DFT results

[r²SCAN] trigonal Cs3Mo2O8Tl (space group P-3m1, #164): electron DOS effective mass = 11 mₑ, effective density of states in the conduction band at 300 K = 9.5e+20 per cm³, spacing of the two lowest CBs = 0.00 eV, hole effective mass m_h* = 4.4 mₑ, hole DOS mass m_dh = 5.9 mₑ, effective density of states at the valence band edge at 300 K = 3.6e+20 per cm³
[r²SCAN+U] trigonal AlBa2F11V2 (space group P32, #145): electron DOS effective mass = 0.71 mₑ, effective density of states in the conduction band at 300 K = 1.5e+19 per cm³, E(next same-spin CB) − E(lowest CB) = 0.17 eV, separation between E_c↑ and E_c↓ = 0.18 eV, hole DOS mass m_dh = 24 mₑ, effective density of states at the valence band edge at 300 K = 2.9e+21 per cm³